Computed values

We ran HSE06 on YRu2GeSi (Fmm2, no. 42) and found that its volume of the conventional unit cell (20 atoms) is 338.4 Å³ and its volume per atom is 16.92 Å³. We ran PET-OMat-S (machine-learned potential) on Mn2AlB2 MAB phase (Cmmm, no. 65) and found that its cell volume V (10 atoms) is 90.42 Å³. We ran PBEsol on BaSi2 (I41/amd) and found that its cell volume V is 297.2 Å³, its number of atoms in the cell is 12 and its volume per atom is 24.77 Å³. When ZnHfS3 (R-3c, no. 167) is calculated with PBEsol, the unit cell volume (hexagonal axes, Z = 6) is 612.2 Å³. When MoON (Pmn21, no. 31) is calculated with r2SCAN, the cell volume (6 atoms) is 68.04 Å³. We ran r2SCAN on La3ScGe2 (Immm, no. 71) and found that its conventional cell volume (12 atoms) is 341.2 Å³. When LiMgVO4 (Cmcm, no. 63) is calculated with r²SCAN+rVV10, the unit cell volume (Z = 4) is 296.5 Å³ and the volume per atom is 10.59 Å³. We ran r2SCAN on Zr4N (Cmce) and found that its volume of the conventional unit cell is 390.5 Å³ and its number of atoms in the cell is 20. When CrAgAl2 (P4/mmm, no. 123) is calculated with r2SCAN, the conventional cell volume (4 atoms) is 69.16 Å³. When Ta3Ru2Rh (P4/mmm, no. 123) is calculated with r2SCAN, the unit cell volume is 94.74 Å³ and the number of formula units Z is 1. We ran HSE06 on Ti3CuRh2 (P4/mmm) and found that its cell volume V (Z = 1) is 86.91 Å³. We ran HISS on Ba4Sc4As3P (I4mm, no. 107) and found that its cell volume is 797.0 Å³ and its number of formula units Z is 2. We ran r2SCAN on BaZn2BiAs (Pnma, no. 62) and found that its cell volume (Z = 4) is 528.8 Å³ and its volume per atom is 26.44 Å³. We ran MACE-MPA-0 (machine-learned potential) on Ti2MoCo6Al3 (P4/mmm, no. 123) and found that its unit-cell volume is 148.9 Å³ and its number of atoms in the cell is 12. When NaInF4 (P2/c) is calculated with r2SCAN, the unit cell volume (Z = 2) is 166.9 Å³. When Ba4La2NiO8 (I4/mmm, no. 139) is calculated with r2SCAN, the unit cell volume is 527.4 Å³ and the number of atoms in the cell is 30. We ran LDA on ScAlO3 (R32, no. 155) and found that its cell volume V (hexagonal axes) is 293.0 Å³ and its number of atoms in the cell is 30. When MnGa4 (Im-3m) is calculated with LAK, the cell volume is 186.8 Å³ and the number of formula units Z is 2. When NiTiMoO6 (P-421m, no. 113) is calculated with r²SCAN+U, the unit cell volume is 191.2 Å³ and the number of atoms in the cell is 18. We ran PET-OMAD-S (machine-learned potential) on Ru2CTe (Pmn21, no. 31) and found that its volume of the conventional unit cell is 121.3 Å³, its number of atoms in the cell is 8 and its volume per atom is 15.17 Å³. When ScS (P63/mmc, no. 194) is calculated with r2SCAN, the conventional cell volume is 72.12 Å³, the number of atoms in the cell is 4 and the volume per atom is 18.03 Å³. We ran GFN1-xTB (tight binding) on In4Al3As4P3 (R3m, no. 160) and found that its unit cell volume (hexagonal axes, Z = 3) is 1029 Å³. When MgZnO2 (R-3m, no. 166) is calculated with r2SCAN, the cell volume (hexagonal axes, 24 atoms) is 228.2 Å³. We ran SevenNet-l3i5+D3(BJ) (machine-learned potential) on SrY2SnO6 (R32, no. 155) and found that its conventional cell volume (hexagonal axes, Z = 3) is 461.0 Å³ and its volume per atom is 15.37 Å³.